Simulation summary

Crystal, Symmetry, Functional, Result
Ni8Si2Sb, C2/m, r²SCAN, "intraband plasma frequency 3.49 eV; vF,rms 2.82 ×10⁵ m/s; ρ0 × λ 12.2 ×10⁻¹⁶ Ω m²; minimum plasma frequency 2.78 eV; max. plasma freq. 4.31 eV; product of bulk resistivity and mean free path (ρ0λ) along the optimal axis 8.12 ×10⁻¹⁶ Ω m²"
La3YAl4, P4/mmm, r²SCAN, "intraband plasma frequency 2.98 eV; vF,rms 5.61 ×10⁵ m/s; ρ0 × λ 34.3 ×10⁻¹⁶ Ω m²; minimum plasma frequency 2.35 eV; max. plasma freq. 3.26 eV; product of bulk resistivity and mean free path (ρ0λ) along the optimal axis 28.9 ×10⁻¹⁶ Ω m²"
B4Cr3Mo, No. 44, r²SCAN, "intraband plasma frequency 2.37 eV; vF,rms 2.33 ×10⁵ m/s; ρ0 × λ 22.5 ×10⁻¹⁶ Ω m²; minimum plasma frequency 2.24 eV; max. plasma freq. 2.47 eV; product of bulk resistivity and mean free path (ρ0λ) along the optimal axis 20.8 ×10⁻¹⁶ Ω m²"
Ca4Pd5Sr, No. 123, r²SCAN, "intraband plasma frequency 3.63 eV; vF,rms 5.84 ×10⁵ m/s; ρ0 × λ 24.0 ×10⁻¹⁶ Ω m²; minimum plasma frequency 3.35 eV; max. plasma freq. 4.14 eV; product of bulk resistivity and mean free path (ρ0λ) along the optimal axis 23.3 ×10⁻¹⁶ Ω m²"
Cu3LaY, No. 63, r²SCAN, "intraband plasma frequency 3.63 eV; vF,rms 3.93 ×10⁵ m/s; ρ0 × λ 15.9 ×10⁻¹⁶ Ω m²; minimum plasma frequency 3.06 eV; max. plasma freq. 4.33 eV; product of bulk resistivity and mean free path (ρ0λ) along the optimal axis 11.2 ×10⁻¹⁶ Ω m²"
Hf5P7Pd9, No. 38, r²SCAN, "intraband plasma frequency 1.46 eV; vF,rms 2.22 ×10⁵ m/s; ρ0 × λ 57.2 ×10⁻¹⁶ Ω m²; minimum plasma frequency 0.96 eV; max. plasma freq. 1.67 eV; product of bulk resistivity and mean free path (ρ0λ) along the optimal axis 45.0 ×10⁻¹⁶ Ω m²"
Ca2In2LaZn2, No. 166, r²SCAN, "intraband plasma frequency 2.69 eV; vF,rms 4.58 ×10⁵ m/s; ρ0 × λ 32.2 ×10⁻¹⁶ Ω m²; minimum plasma frequency 2.35 eV; max. plasma freq. 2.85 eV; product of bulk resistivity and mean free path (ρ0λ) along the optimal axis 29.5 ×10⁻¹⁶ Ω m²"
Al3Sr2Zn, No. 8, r²SCAN, "intraband plasma frequency 3.30 eV; vF,rms 5.40 ×10⁵ m/s; ρ0 × λ 25.3 ×10⁻¹⁶ Ω m²; minimum plasma frequency 2.90 eV; max. plasma freq. 3.97 eV; product of bulk resistivity and mean free path (ρ0λ) along the optimal axis 18.5 ×10⁻¹⁶ Ω m²"
As5ScZr4, No. 71, r²SCAN, "intraband plasma frequency 4.80 eV; vF,rms 6.31 ×10⁵ m/s; ρ0 × λ 14.3 ×10⁻¹⁶ Ω m²; minimum plasma frequency 4.10 eV; max. plasma freq. 5.55 eV; product of bulk resistivity and mean free path (ρ0λ) along the optimal axis 11.2 ×10⁻¹⁶ Ω m²"
Ba3Au8Bi3, C2/m, r²SCAN+rVV10, "intraband plasma frequency 2.97 eV; vF,rms 5.09 ×10⁵ m/s; ρ0 × λ 30.2 ×10⁻¹⁶ Ω m²; minimum plasma frequency 2.23 eV; max. plasma freq. 3.48 eV; product of bulk resistivity and mean free path (ρ0λ) along the optimal axis 21.7 ×10⁻¹⁶ Ω m²"
AgAu6GaSr2, No. 12, r²SCAN, "intraband plasma frequency 4.13 eV; vF,rms 7.05 ×10⁵ m/s; ρ0 × λ 21.1 ×10⁻¹⁶ Ω m²; minimum plasma frequency 3.23 eV; max. plasma freq. 4.70 eV; product of bulk resistivity and mean free path (ρ0λ) along the optimal axis 16.7 ×10⁻¹⁶ Ω m²"
AgCu4La5, No. 123, r²SCAN, "intraband plasma frequency 4.89 eV; vF,rms 5.67 ×10⁵ m/s; ρ0 × λ 12.1 ×10⁻¹⁶ Ω m²; minimum plasma frequency 4.29 eV; max. plasma freq. 5.16 eV; product of bulk resistivity and mean free path (ρ0λ) along the optimal axis 10.9 ×10⁻¹⁶ Ω m²"
Co5LiS8, No. 216, r²SCAN, "intraband plasma frequency 1.57 eV; vF,rms 1.95 ×10⁵ m/s; ρ0 × λ 42.3 ×10⁻¹⁶ Ω m²; transport spin polarization 98 %"
LaScRuSi2, I-4m2, r²SCAN, "intraband plasma frequency 3.28 eV; vF,rms 3.99 ×10⁵ m/s; ρ0 × λ 19.3 ×10⁻¹⁶ Ω m²; minimum plasma frequency 2.47 eV; max. plasma freq. 3.61 eV; product of bulk resistivity and mean free path (ρ0λ) along the optimal axis 16.7 ×10⁻¹⁶ Ω m²"
NbNiRh, No. 38, r²SCAN, "intraband plasma frequency 3.88 eV; vF,rms 3.98 ×10⁵ m/s; ρ0 × λ 13.7 ×10⁻¹⁶ Ω m²; minimum plasma frequency 2.18 eV; max. plasma freq. 4.88 eV; product of bulk resistivity and mean free path (ρ0λ) along the optimal axis 9.08 ×10⁻¹⁶ Ω m²"
Hf3ZrCo4, R-3m, r²SCAN, "intraband plasma frequency 4.24 eV; vF,rms 5.18 ×10⁵ m/s; ρ0 × λ 15.0 ×10⁻¹⁶ Ω m²; minimum plasma frequency 4.24 eV; max. plasma freq. 4.26 eV; product of bulk resistivity and mean free path (ρ0λ) along the optimal axis 14.9 ×10⁻¹⁶ Ω m²"
Al3Hf12Sn, No. 123, r²SCAN, "intraband plasma frequency 2.91 eV; vF,rms 3.04 ×10⁵ m/s; ρ0 × λ 18.9 ×10⁻¹⁶ Ω m²; minimum plasma frequency 2.60 eV; max. plasma freq. 3.06 eV; product of bulk resistivity and mean free path (ρ0λ) along the optimal axis 17.0 ×10⁻¹⁶ Ω m²"
BaLaZn4, No. 191, r²SCAN, "intraband plasma frequency 3.73 eV; vF,rms 3.54 ×10⁵ m/s; ρ0 × λ 16.4 ×10⁻¹⁶ Ω m²; minimum plasma frequency 1.77 eV; max. plasma freq. 4.40 eV; product of bulk resistivity and mean free path (ρ0λ) along the optimal axis 12.6 ×10⁻¹⁶ Ω m²"
Cu4PdZn4, No. 139, r²SCAN, "intraband plasma frequency 8.06 eV; vF,rms 10.4 ×10⁵ m/s; ρ0 × λ 8.20 ×10⁻¹⁶ Ω m²; minimum plasma frequency 7.96 eV; max. plasma freq. 8.27 eV; product of bulk resistivity and mean free path (ρ0λ) along the optimal axis 8.03 ×10⁻¹⁶ Ω m²"
Nb5Rh2Ta5, No. 12, r²SCAN, "intraband plasma frequency 3.72 eV; vF,rms 3.87 ×10⁵ m/s; ρ0 × λ 15.1 ×10⁻¹⁶ Ω m²; minimum plasma frequency 3.50 eV; max. plasma freq. 3.98 eV; product of bulk resistivity and mean free path (ρ0λ) along the optimal axis 13.0 ×10⁻¹⁶ Ω m²"
Ag2AuZn5, No. 139, r²SCAN, "intraband plasma frequency 8.73 eV; vF,rms 14.3 ×10⁵ m/s; ρ0 × λ 9.49 ×10⁻¹⁶ Ω m²; minimum plasma frequency 8.53 eV; max. plasma freq. 8.83 eV; product of bulk resistivity and mean free path (ρ0λ) along the optimal axis 9.25 ×10⁻¹⁶ Ω m²"
Mg3RuSc2, No. 123, r²SCAN, "intraband plasma frequency 4.87 eV; vF,rms 6.89 ×10⁵ m/s; ρ0 × λ 15.0 ×10⁻¹⁶ Ω m²; minimum plasma frequency 4.64 eV; max. plasma freq. 5.30 eV; product of bulk resistivity and mean free path (ρ0λ) along the optimal axis 12.6 ×10⁻¹⁶ Ω m²"
CuGaGeHf, No. 129, r²SCAN, "intraband plasma frequency 5.52 eV; vF,rms 6.66 ×10⁵ m/s; ρ0 × λ 11.2 ×10⁻¹⁶ Ω m²; minimum plasma frequency 5.14 eV; max. plasma freq. 5.70 eV; product of bulk resistivity and mean free path (ρ0λ) along the optimal axis 10.6 ×10⁻¹⁶ Ω m²"
CuHf6P2, No. 189, r²SCAN, "intraband plasma frequency 3.33 eV; vF,rms 3.46 ×10⁵ m/s; ρ0 × λ 15.9 ×10⁻¹⁶ Ω m²; minimum plasma frequency 2.36 eV; max. plasma freq. 4.70 eV; product of bulk resistivity and mean free path (ρ0λ) along the optimal axis 8.02 ×10⁻¹⁶ Ω m²"
CuSc2Zn, No. 225, r²SCAN, "intraband plasma frequency 5.21 eV; vF,rms 5.24 ×10⁵ m/s; ρ0 × λ 9.74 ×10⁻¹⁶ Ω m²"
InPdTi, No. 194, r²SCAN, "intraband plasma frequency 2.32 eV; vF,rms 2.40 ×10⁵ m/s; ρ0 × λ 24.1 ×10⁻¹⁶ Ω m²; minimum plasma frequency 2.11 eV; max. plasma freq. 2.69 eV; product of bulk resistivity and mean free path (ρ0λ) along the optimal axis 17.5 ×10⁻¹⁶ Ω m²"
YMg14Bi, Amm2, r²SCAN, "intraband plasma frequency 3.91 eV; vF,rms 5.95 ×10⁵ m/s; ρ0 × λ 20.9 ×10⁻¹⁶ Ω m²; minimum plasma frequency 3.04 eV; max. plasma freq. 4.35 eV; product of bulk resistivity and mean free path (ρ0λ) along the optimal axis 17.2 ×10⁻¹⁶ Ω m²"
Pt3Rh3Zn2, No. 47, r²SCAN, "intraband plasma frequency 5.45 eV; vF,rms 4.89 ×10⁵ m/s; ρ0 × λ 9.03 ×10⁻¹⁶ Ω m²; minimum plasma frequency 4.91 eV; max. plasma freq. 5.75 eV; product of bulk resistivity and mean free path (ρ0λ) along the optimal axis 8.30 ×10⁻¹⁶ Ω m²"
Co5Ga4Ge, No. 123, r²SCAN, "intraband plasma frequency 4.30 eV; vF,rms 4.93 ×10⁵ m/s; ρ0 × λ 13.8 ×10⁻¹⁶ Ω m²; minimum plasma frequency 2.80 eV; max. plasma freq. 4.88 eV; product of bulk resistivity and mean free path (ρ0λ) along the optimal axis 10.7 ×10⁻¹⁶ Ω m²"
BaIn4Ni, No. 63, r²SCAN, "intraband plasma frequency 4.52 eV; vF,rms 7.30 ×10⁵ m/s; ρ0 × λ 18.5 ×10⁻¹⁶ Ω m²; minimum plasma frequency 3.46 eV; max. plasma freq. 5.66 eV; product of bulk resistivity and mean free path (ρ0λ) along the optimal axis 12.0 ×10⁻¹⁶ Ω m²"
GaPd2Sr2Zn, No. 72, r²SCAN, "intraband plasma frequency 3.78 eV; vF,rms 4.81 ×10⁵ m/s; ρ0 × λ 18.5 ×10⁻¹⁶ Ω m²; minimum plasma frequency 1.79 eV; max. plasma freq. 4.70 eV; product of bulk resistivity and mean free path (ρ0λ) along the optimal axis 12.3 ×10⁻¹⁶ Ω m²"
ZrTaZn4, F-43m, r²SCAN, "intraband plasma frequency 2.85 eV; vF,rms 3.00 ×10⁵ m/s; ρ0 × λ 20.4 ×10⁻¹⁶ Ω m²"